Calculated properties

| compound | symmetry | system | method | result |
|---|---|---|---|---|
| tetragonal copper gallium sulfide (110) on top of tetragonal zinc germanium phosphide (110) | - | - | r²SCAN+rVV10 with HSE06 band edges | valence offset (film less substrate) -0.325 eV; conduction offset (film less substrate) -0.00915 eV |
| Cu2 Mg1 | P6₃/mmc, No. 194 | (101̄3) face | r2SCAN | surface energy 1.4 J/m2 |
| V2Pt3Pd | Pmm2 | - | PBEsol | formation energy -0.5 eV/atom |
| La2Rh5GaB2 | P4/mbm | - | r2SCAN | wavelength (dip in reflectance) 740 nm; reflectance (dip in reflectance) 42 % |